Computed values

r²SCAN+rVV10 run on MoTe2/Bi2Te3 bilayer (remark: unreliable, as it has next to no gap) finished: interlayer binding energy = 15.5 meV Å⁻², interfacial distance = 3.74 angstrom, interface dipole = -0.0646 eV
HSE run on wurtzite GaN (P63mc), Be on Ga's site next to interstitial Li finished: net spin magnetic moment m_s at defect charge 0 = 0 μB
r²SCAN+rVV10 with HSE06 band edges run on Fm-3m Ir(111) on Aea2 Si2CN4(100) (remark: this method failed a lab check: a barrier's change between two metals on one substrate) finished: n-SBH = 3.51 eV, p-SBH = 2.25 eV
r²SCAN+rVV10 run on C7H4O2ClF (P-1) finished: bulk-to-shear modulus ratio = 2.35, longitudinal elastic wave velocity (v_l) = 3.72 km/s, transverse sound velocity = 1.94 km/s, Debye velocity = 2.17 km/s, θ_D = 295 K, κ_min = 0.88 W/m·K